Computed values

crystal  space group  functional  result
YScZnGa  F-43m  DFT (r2SCAN)  avg. Bader charge (Y) 1.46 e; avg. Bader charge (Sc) 1.40 e; avg. Bader charge (Zn) -1.20 e; avg. Bader charge (Ga) -1.66 e
orthorhombic Y2Ag3Sn  Fmmm  DFT (r2SCAN)  avg. Bader charge (Y) 1.68 e; avg. Bader charge (Ag) -0.82 e; avg. Bader charge (Sn) -0.90 e
trigonal La3OS2  P-3m1  DFT (r2SCAN)  avg. Bader charge (La) 1.53 e; avg. Bader charge (O) -1.48 e; avg. Bader charge (S) -1.55 e
orthorhombic La2AgSe  Cmcm  r²SCAN+rVV10  avg. Bader charge (La) 1.43 e; avg. Bader charge (Ag) -1.31 e; avg. Bader charge (Se) -1.54 e
orthorhombic Mn14FeGa  Cmmm  DFT (r2SCAN)  avg. Bader charge (Mn) 0.07 e; avg. Bader charge (Fe) -0.40 e; avg. Bader charge (Ga) -0.52 e
orthorhombic La6Cu5Al  Cmmm  DFT (r2SCAN)  avg. Bader charge (La) 1.16 e; avg. Bader charge (Cu) -1.19 e; avg. Bader charge (Al) -1.01 e
orthorhombic Mg5Rh6Zn  Immm  DFT (r2SCAN)  avg. Bader charge (Mg) 1.59 e; avg. Bader charge (Rh) -1.38 e; avg. Bader charge (Zn) 0.33 e
Sr3Zn7Al2  R-3m  DFT (r2SCAN)  avg. Bader charge (Sr) 1.26 e; avg. Bader charge (Zn) -0.65 e; avg. Bader charge (Al) 0.37 e